{"formula": "RhPtGa", "sg": "Pnma", "xc": "r²SCAN", "average Bader charge of Rh [e]": -0.18, "average Bader charge of Pt [e]": -0.66, "average Bader charge of Ga [e]": 0.83}
{"formula": "cubic MnAgAuZn", "sg": "F-43m", "xc": "r²SCAN", "average Bader charge of Mn [e]": 0.91, "average Bader charge of Ag [e]": -0.30, "average Bader charge of Au [e]": -1.01, "average Bader charge of Zn [e]": 0.40}
{"formula": "monoclinic ScPt2Si2", "sg": "C2/m", "xc": "r²SCAN", "average Bader charge of Sc [e]": 1.69, "average Bader charge of Pt [e]": -1.53, "average Bader charge of Si [e]": 0.68}
{"formula": "Pd6GeBi2", "sg": "Immm", "xc": "r²SCAN", "average Bader charge of Pd [e]": -0.26, "average Bader charge of Ge [e]": 0.53, "average Bader charge of Bi [e]": 0.52}
{"formula": "orthorhombic BaNi2Al3", "sg": "Cmcm", "xc": "r²SCAN", "average Bader charge of Ba [e]": 1.02, "average Bader charge of Ni [e]": -2.09, "average Bader charge of Al [e]": 1.05}
{"formula": "triclinic rubidium hydrogen selenate (RbHSeO4)", "sg": "P1", "xc": "r²SCAN", "average Bader charge of Rb [e]": 0.91, "average Bader charge of H [e]": 0.66, "average Bader charge of Se [e]": 2.93, "average Bader charge of O [e]": -1.13}
{"formula": "monoclinic K4Tl3Cl8", "sg": "C2/m", "xc": "r2SCAN+rVV10", "average Bader charge of K [e]": 0.84, "average Bader charge of Tl [e]": 0.81, "average Bader charge of Cl [e]": -0.73}
{"formula": "monoclinic KZrS2F", "sg": "P21/m", "xc": "r²SCAN", "average Bader charge of K [e]": 0.87, "average Bader charge of Zr [e]": 2.35, "average Bader charge of S [e]": -1.22, "average Bader charge of F [e]": -0.78}
{"formula": "CsTlFe2Cl6", "sg": "C2/c", "xc": "r2SCAN+U+rVV10", "average Bader charge of Cs [e]": 0.88, "average Bader charge of Tl [e]": 0.73, "average Bader charge of Fe [e]": 1.33, "average Bader charge of Cl [e]": -0.71}
{"formula": "alpha-trimagnesium diantimonide", "xc": "r2SCAN+rVV10", "average Bader charge of Mg [e]": 1.57, "average Bader charge of Sb [e]": -2.36}
{"formula": "monoclinic Hg(PF6)Cl", "sg": "C2", "xc": "r2SCAN+rVV10", "average Bader charge of Hg [e]": 1.16, "average Bader charge of P [e]": 3.99, "average Bader charge of Cl [e]": -0.29, "average Bader charge of F [e]": -0.81}
{"formula": "monoclinic LiPa8S17", "sg": "C2/m", "xc": "r²SCAN", "average Bader charge of Li [e]": 0.89, "average Bader charge of Pa [e]": 2.26, "average Bader charge of S [e]": -1.12}
{"formula": "monoclinic C16H14N4O6", "sg": "C2/c", "xc": "r2SCAN+rVV10", "average Bader charge of C [e]": 0.54, "average Bader charge of H [e]": 0.32, "average Bader charge of O [e]": -1.26, "average Bader charge of N [e]": -1.37}
{"formula": "monoclinic BaAg2SiTeSe3", "sg": "Cm", "xc": "r2SCAN+rVV10", "average Bader charge of Ag [e]": 0.27, "average Bader charge of Ba [e]": 1.48, "average Bader charge of Si [e]": 1.96, "average Bader charge of Te [e]": -0.70, "average Bader charge of Se [e]": -1.09}
{"formula": "tetragonal MoPd12Zn3", "sg": "P4/mmm", "xc": "r²SCAN", "average Bader charge of Mo [e]": 1.10, "average Bader charge of Pd [e]": -0.23, "average Bader charge of Zn [e]": 0.56}
{"formula": "LiAgMgCl4", "sg": "Imma", "xc": "r²SCAN", "average Bader charge of Li [e]": 0.92, "average Bader charge of Ag [e]": 0.60, "average Bader charge of Mg [e]": 1.74, "average Bader charge of Cl [e]": -0.82}
{"formula": "rhombohedral nickel monoselenide (NiSe)", "sg": "R-3m", "xc": "r2SCAN+rVV10", "average Bader charge of Ni [e]": 0.34, "average Bader charge of Se [e]": -0.34}
{"formula": "SrCa2Ag2Ge2", "sg": "R-3m", "xc": "r²SCAN", "average Bader charge of Sr [e]": 1.43, "average Bader charge of Ca [e]": 1.31, "average Bader charge of Ag [e]": -0.64, "average Bader charge of Ge [e]": -1.38}
{"formula": "hexagonal Y3Pd3Al2", "sg": "P63/mcm", "xc": "r²SCAN", "average Bader charge of Y [e]": 1.43, "average Bader charge of Pd [e]": -1.88, "average Bader charge of Al [e]": 0.67}
{"formula": "tetragonal Ba2Pt5P", "sg": "I4mm", "xc": "r²SCAN", "average Bader charge of Ba [e]": 1.32, "average Bader charge of Pt [e]": -0.55, "average Bader charge of P [e]": 0.12}
{"formula": "monoclinic ZrSnSi2O7", "sg": "C2", "xc": "r²SCAN", "average Bader charge of Zr [e]": 2.74, "average Bader charge of Sn [e]": 1.54, "average Bader charge of Si [e]": 3.33, "average Bader charge of O [e]": -1.56}
{"formula": "triclinic HgIn2TeS3", "sg": "P1", "xc": "r2SCAN+rVV10", "average Bader charge of Hg [e]": 0.44, "average Bader charge of In [e]": 1.19, "average Bader charge of Te [e]": -0.32, "average Bader charge of S [e]": -0.84}
{"formula": "Sr5Mg4Ga", "sg": "P4/mmm", "xc": "r²SCAN", "average Bader charge of Sr [e]": 1.16, "average Bader charge of Mg [e]": -1.06, "average Bader charge of Ga [e]": -1.58}
{"formula": "trigonal CsInSnBr6", "sg": "P312", "xc": "r2SCAN+rVV10", "average Bader charge of Cs [e]": 0.87, "average Bader charge of In [e]": 1.55, "average Bader charge of Sn [e]": 1.21, "average Bader charge of Br [e]": -0.61}
{"formula": "tetragonal CaCu8As4", "sg": "I4/m", "xc": "r²SCAN", "average Bader charge of Ca [e]": 1.48, "average Bader charge of Cu [e]": 0.17, "average Bader charge of As [e]": -0.71}
{"formula": "Cr4GaC2As", "sg": "P-6m2", "xc": "r²SCAN", "average Bader charge of Cr [e]": 1.10, "average Bader charge of Ga [e]": -0.45, "average Bader charge of C [e]": -1.58, "average Bader charge of As [e]": -0.79}
{"formula": "orthorhombic iridium(IV) selenide (IrSe2)", "sg": "Pnma", "xc": "r²SCAN", "average Bader charge of Ir [e]": 0.24, "average Bader charge of Se [e]": -0.12}
{"formula": "Ag2CdTiS4", "sg": "I-42m", "xc": "r²SCAN", "average Bader charge of Ag [e]": 0.46, "average Bader charge of Cd [e]": 0.98, "average Bader charge of Ti [e]": 1.81, "average Bader charge of S [e]": -0.93}
{"formula": "orthorhombic Mg3WN4", "sg": "Pmn21", "xc": "r²SCAN", "average Bader charge of Mg [e]": 1.71, "average Bader charge of W [e]": 2.48, "average Bader charge of N [e]": -1.90}
{"formula": "orthorhombic RhPd2PtGa2", "sg": "Pmc21", "xc": "r²SCAN", "average Bader charge of Rh [e]": -0.24, "average Bader charge of Pd [e]": -0.28, "average Bader charge of Pt [e]": -0.71, "average Bader charge of Ga [e]": 0.75}
{"formula": "o-triiron boride", "xc": "r²SCAN", "average Bader charge of Fe [e]": 0.29, "average Bader charge of B [e]": -0.87}
{"formula": "Cu3B7O13I", "sg": "F-43c", "xc": "r2SCAN+U", "average Bader charge of Cu [e]": 1.26, "average Bader charge of B [e]": 2.43, "average Bader charge of O [e]": -1.56, "average Bader charge of I [e]": -0.54}